Calculated properties

Hg4C4PN7 (P1) by r2SCAN+rVV10 -> mean nearest-neighbour distance of P 1.746 Å